DFT results

WRu6Al5 (Cmmm), (001) surface, ending in 3 Al over 3 Ru and, on the other side, ending in 3 Ru over WAl2 | r²SCAN | avg. surface energy γs: 2.84 J/m² | tensile surface stress averaged over both faces and all in-plane directions: 0.9 N/m
AuPd5Ge(100) (P4/mmm), top layer Pd3Ge, then Pd2Au and, on the other side, top layer Pd2Au, then Pd3Ge | r²SCAN | avg. surface energy γs: 1.43 J/m² | tensile surface stress averaged over both faces and all in-plane directions: 1.8 N/m
InZnMg2(100) (P4/mmm), top layer ZnIn, then 2 Mg and, on the other side, top layer 2 Mg, then ZnIn | r²SCAN | avg. surface energy γs: 0.82 J/m² | tensile surface stress averaged over both faces and all in-plane directions: 1.1 N/m
Mg2Gd(111) (Fd-3m), top layer Gd, then Mg and, on the other side, top layer 3 Mg, then Gd | r²SCAN | avg. surface energy γs: 0.92 J/m² | tensile surface stress averaged over both faces and all in-plane directions: 0.3 N/m
Zr3CoNiIrAl3 (P-6), (10-10) surface, ending in Al over Ir and, on the other side, ending in ZrNiAl over Al and Co | r²SCAN | avg. surface energy γs: 2.20 J/m² | tensile surface stress averaged over both faces and all in-plane directions: 1.6 N/m
C4H8CuN4O8 (C2/c), (100) surface, ending in H2O3 over N and O and, on the other side, ending in H over CN | r2SCAN+rVV10 | avg. surface energy γs: 0.27 J/m² | offset of the empty surface band minimum below the bulk CBM: 0.27 eV | tensile surface stress averaged over both faces and all in-plane directions: 0.3 N/m
Th3P4-type Nd3S4(110), top layer Nd, then S and, on the other side, top layer S, then Nd | r²SCAN | avg. surface energy γs: 0.83 J/m² | tensile surface stress averaged over both faces and all in-plane directions: 0.0 N/m
T-CuLa2O4(101) (I4/mmm), top layer O, then La and, on the other side, top layer CuO, then O | r²SCAN | avg. surface energy γs: 0.96 J/m² | offset of the empty surface band minimum below the bulk CBM: 0.72 eV | tensile surface stress averaged over both faces and all in-plane directions: 1.1 N/m
Mn3YBa4O12(0001) (R-3m), top layer 2 O (out of 3 O), then Ba and Mn and, on the other side, top layer O (out of 3 O), then Mn | r²SCAN | avg. surface energy γs: 0.82 J/m² | tensile surface stress averaged over both faces and all in-plane directions: -0.8 N/m
L12 AgCu3(100), top layer CuAg, then 2 Cu and, on the other side, top layer 2 Cu, then CuAg | r²SCAN | avg. surface energy γs: 1.42 J/m² | tensile surface stress averaged over both faces and all in-plane directions: 1.5 N/m
Ga3InN4(11-1) (Cm), top layer InGaN2, then Ga2N2 and, on the other side, top layer Ga2N2, then InGaN2 | r²SCAN | avg. surface energy γs: 1.59 J/m² | tensile surface stress averaged over both faces and all in-plane directions: -0.8 N/m
TiInCuS4(011) (Imma), top layer In, then Cu and, on the other side, top layer Cu, then 4 S | r²SCAN | avg. surface energy γs: 0.55 J/m² | tensile surface stress averaged over both faces and all in-plane directions: 0.3 N/m
CsCl-type RhSc(111), top layer Sc, then Rh and, on the other side, top layer Rh, then Sc | r²SCAN | avg. surface energy γs: 2.06 J/m² | tensile surface stress averaged over both faces and all in-plane directions: 2.0 N/m
HfAu3 (Pmmn), (010) surface, ending in 2 Au over HfAu and, on the other side, ending in HfAu over 2 Au | r²SCAN | avg. surface energy γs: 1.55 J/m² | tensile surface stress averaged over both faces and all in-plane directions: 0.7 N/m
Pt2Ge3(100) (Pnma), top layer half a plane of Pt, then Ge, Ge and Pt | r²SCAN | avg. surface energy γs: 1.35 J/m² | tensile surface stress averaged over both faces and all in-plane directions: 0.7 N/m
Sc4GeTe3 (Cmmm), (010) surface, ending in Sc2GeTe over Sc and, on the other side, ending in Sc over 2 Te | r²SCAN | avg. surface energy γs: 0.53 J/m² | tensile surface stress averaged over both faces and all in-plane directions: 1.6 N/m